Simulation summary

DFT-HSE06 run on ScAlTiO5 (Pnma) finished: total magnetic moment = 0.00 μB per formula unit
AM05 run on Ba2Cu2MnO2Se2 (I4/mmm) (remark: other calculations of this phase find no net moment) finished: magnetic moment = 4.25 μB/formula unit
DFT-r2SCAN run on LuNbN2 (P63/mmc) finished: magnetic moment = 0.00 μB/formula unit
r²SCAN+U run on Mn₂Na₇Cl₈F₃ (R3̄m, No. 166) finished: magnetic moment = 0.00 μB per formula unit
r²SCAN+rVV10 run on AuCoSe₂ (R3̄m, No. 166) finished: net magnetic moment = 0.00 μB per formula unit
DFT-PBEsol run on V₂MoHfO₈ (P2, No. 3) (remark: another spin order may be lower) finished: magnetic moment = 3.72 μB/formula unit
DFT-HSE06 run on Cu4GaFe3S8 (C2) (remark: not the ground state) finished: total spin moment per formula unit = 15.00 μB
DFT-r2SCAN run on Rh₃ErGe₂ (Imma, No. 74) (remark: 4f moments left out) finished: magnetic moment = 0.00 μB per formula unit
DFT-PBEsol run on Ni₂PtCoFe₂ (P4mm, No. 99) (remark: another spin order may be lower) finished: total magnetic moment = 8.55 μB per formula unit
HISS run on Mn₃B₄ (C2/m, No. 12) (remark: another spin order may be lower) finished: total spin moment = 8.75 μB/formula unit
DFT-r2SCAN run on PtMo₅Ta₆ (Immm, No. 71) finished: net moment = 0.00 μB/formula unit
r²SCAN+rVV10 run on Nb3Sb2Te5 (Pn-3m) finished: magnetic moment = 0.00 μB/formula unit
DFT-r2SCAN run on W₅Ta (Cmmm, No. 65) finished: net magnetic moment = 0.00 μB/formula unit
DFT-PBE run on Al₂Au₃Co₃ (Fmmm, No. 69) (remark: another spin order may be lower) finished: magnetic moment = 2.60 μB per formula unit
r²SCAN+rVV10 run on MnCs₂F₅ (P4/mmm, No. 123) finished: magnetic moment = 0.00 μB/formula unit
DFT-r2SCAN run on Mg6Zr2C (P-3m1) finished: magnetic moment = 0.00 μB/formula unit